Simulation summary

ClCu3ErO8Se2 (space group Pmmn, #59) by r2SCAN and HSE06 -> highest polar longitudinal optical phonon frequency 824 cm-1
AsBeNa (space group P6_3/mmc, #194) by r2SCAN -> highest polar longitudinal optical phonon frequency 621 cm-1
AgBaLaSe2Te (space group Cmcm, #63) by r2SCAN and r2SCAN+rVV10 -> highest polar longitudinal optical phonon frequency 184 cm-1
MgSb2O4 (space group P42/mbc) by r2SCAN -> highest polar longitudinal optical phonon frequency 730 cm-1
GaLa2N3 (space group C2/c, #15) by r2SCAN -> highest polar longitudinal optical phonon frequency 801 cm-1
AsNi2O6Zn (space group P1, #1) by r2SCAN+U and HSE06 -> highest polar longitudinal optical phonon frequency 722 cm-1
HgSe3Zn2 (space group Cc, #9) by r2SCAN and r2SCAN+rVV10 -> highest polar longitudinal optical phonon frequency 241 cm-1
CuGa2AsTe2 (space group I-4m2) by r2SCAN and r2SCAN+rVV10 -> highest polar longitudinal optical phonon frequency 262 cm-1
GeP2S6 (space group R3, #146) by r2SCAN and r2SCAN+rVV10 -> highest polar longitudinal optical phonon frequency 587 cm-1
MgFe2O5 (space group Cmcm) by PBEsol+U -> highest polar longitudinal optical phonon frequency 730 cm-1
nickel(II) carbonate (space group R-3c, #167) by r2SCAN+U and HSE06 -> highest polar longitudinal optical phonon frequency 1581 cm-1
BaAsF5 (space group P-1) by r2SCAN -> highest polar longitudinal optical phonon frequency 642 cm-1